DFT results

We ran r2SCAN meta-GGA on FeRh2Pt6 [P42/mnm] and found that its D(EF) is 0.83 per eV per atom. When Ta3W [Immm] is calculated with r2SCAN meta-GGA, the ΔVZP/V_static is 0.17 % of volume, the V(300 K) is 17.53 Å^3/atom, the ρ(300 K) is 17.21 g/cm³, the static-lattice bulk modulus is 225 GPa, the bulk modulus K at T = 0 K is 223 GPa and the bulk modulus K at T = 300 K is 221 GPa. We ran SevenNet-l3i5 (machine-learned potential) on cubic TiSiO4 [F-43m] and found that its min. optical phonon freq. at Γ (imag. as negative) is 30.32 cm^-1. We ran DD-RSH-CAM on a vacancy on the S sublattice (V(S)) in monoclinic BiAc2Rb3S6 [C2/m] (crystallographic position 8j, x/a = 0.23, y/b = 0.34, z/c = 0.71) and found that its (0/+2) transition level above the valence band is 2.34 eV and its (0/+2) transition level below the conduction band is 2.00 eV. When monoclinic NbO2F [Cc] is calculated with r2SCAN meta-GGA, the frequency of the most intense Raman mode is 200 cm^-1, the integrated intensity of the strongest Raman line as a percentage of the total is 25, the scattering efficiency of the strongest Raman line is 2300 ×10⁻⁹ per cm per sr, the Raman efficiency summed over all modes is 9100 ×10⁻⁹ per cm per sr and the mean ε∞ is 4.26. We ran PET-OMAD-S (machine-learned potential) on trigonal In2NP [P3m1] (at 1.5 gigapascals) (remark: without LO-TO splitting) and found that its maximum zone-center phonon frequency (no LO-TO splitting) is 532 cm^-1. We ran rigid-ion Morse (force field) on BaMg2Si2O7 [C2/c] (+1% uniaxial strain along [100]) and found that its strain energy is 0.269 meV/atom and its uniaxial tensile stress (negative in compression) is 0.646 GPa. We ran r²SCAN with HSE06 band edges on N vacancy in SrSi6N8 [Imm2] (site 4c at 0.21 0 0.56, in the growth that favours it most) (remark: further charges may be stable) and found that its E_form (EF at midgap) is 1.24 eV. We ran strained cells' stresses (r²SCAN+rVV10) on chalcopyrite MgGeAs2 and found that its P-wave modulus (AMSET input) is 100 GPa. We ran rVV10 on monoclinic tetrathiafulvalene (C6H4S4) (at 4 gigapascals) (remark: without LO-TO splitting) and found that its maximum zone-center phonon frequency (no LO-TO splitting) is 3169 cm^-1. When PbP2O6 [P21/c] is calculated with DD-r²SCANH, the calculated largest energy gap near the Fermi level is 7.523 eV and the calculated gap between the highest occupied and lowest unoccupied levels is 7.523 eV. When β-Sn2P2O7 [P-1] is calculated with r2SCAN meta-GGA, the upper limit of the phonon spectrum is 1205 cm^-1, the highest long-wavelength LO phonon frequency ωLO is 1205 cm^-1, the average phonon frequency ⟨ω⟩ is 451 cm^-1, the equivalent Debye temperature for the first phonon frequency moment is 865 K, the max. phononic bandgap width is 151 cm^-1 and the E_ZPE is 83.8 meV/atom. We ran GGA-PBEsol on tetragonal Ag3CaGe [P4mm] and found that its min. optical phonon freq. at Γ (imag. as negative) is 76.73 cm^-1, its ρab (phonon-limited, 300 K) is 23.60 μΩ·cm, its phonon contribution to the c-axis resistivity at 300 K is 23.28 μΩ·cm, its total EPC strength λ is 0.523 and its mean free path of electrons at 300 K is 6.199 nm. We ran r2SCAN meta-GGA on tetragonal In2ZnRh4Ni [P4/mmm] and found that its 450 nm reflectance is 56 %, its 550 nm reflectance is 57 %, its 633 nm reflectance is 59 % and its 650 nm reflectance is 59 %. When a F substitutional on O (F(O)) in rhombohedral perovskite AlLaO3 is calculated with r²SCAN with HSE06 band edges (remark: further charges may be stable), the number of unpaired electrons (q = +1) is 0.00 and the number of unpaired electrons (q = 0) is 1. When a Li substitutional on Sr (Li(Sr)) in orthorhombic GaScSr2O5 is calculated with r²SCAN with HSE06 band edges (remark: further charges may be stable), the ZPL (e⁻ capture at q = 0) is 3.65 eV, the reorganisation energy λ for electron capture by a centre of charge 0 is 1.15 eV, the mean energy of the phonons coupled to electron capture by a center of charge 0 is 57 meV, the lower bound to the Huang-Rhys S factor for electron capture at a centre in charge state 0 is 20.2, the classical nonradiative multiphonon (NMP) barrier for electron capture in charge state 0 is 1.35 eV and the peak photon energy emitted if electron capture by the 0 charge state is radiative is 2.50 eV. We ran GGA-PBEsol on orthorhombic Bi2Sn2La5 [Cmce] and found that its density is 7.61 g/cm³, its energy relative to competing phases is -18 meV/atom and its Fermi-level density of states is 1.09 per eV per atom. We ran r²SCAN+rVV10 on a-Ti–Bi–O (19.8 at.% Ti, 16.2 at.% Bi and 64 at.% O) (remark: a learned potential made the glass) and found that its high-frequency dielectric constant is 5.43 and its static relative permittivity is 33.1. When orthorhombic Zn10Pd2Y [Fmmm] is calculated with r2SCAN meta-GGA, the hyperbolic bandwidth is 0.00 eV and the mean ε2 over 800–2500 nm (interband only, no Drude term) is 56. When tetragonal SnHgCu2S4 [I-42m] is calculated with vdW-DF3-opt1, the volume per atom is 21.2 Å^3/atom. When orthorhombic FeCo2O4 [Imma] is calculated with r²SCAN+U, the local magnetic moment on Fe is 3.98 Bohr magnetons. When a Cd substitutional on In (Cd(In)) in InP is calculated with r²SCAN+rVV10 with HSE06 band edges, the (-1/0) acceptor level above the valence band is 0.04 eV and the (-1/0) acceptor level below the conduction band is 1.37 eV. As measured, InP (F-43m) has a defect level above the valence band of 0.057 eV (for Cd, acceptor). We ran r2SCAN meta-GGA on triclinic Al11Cr4 [P-1] (at 4 gigapascals) (remark: doubtful: the cells may differ in a second way, such as a distortion that only some of them made, so their differences needn't come from the stated change) and found that its net magnetic moment μ is 0.07 Bohr magnetons per atom. We ran r2SCAN meta-GGA on AgAlCr4Se8 [F-43m] (at 600 K) and found that its lattice thermal conductivity κL is 2.6 W/mK, its lattice thermal conductivity without isotope scattering is 2.7 W/mK, its lattice contribution to the thermal conductivity with 100 nm grains is 1.6 W/mK, its lattice heat diffusivity is 1.4 mm²/s, its volumetric heat capacity at constant volume is 1.89 MJ/(m³ K) and its specific-heat-weighted anharmonic phonon linewidth in percent of frequency is 2.4.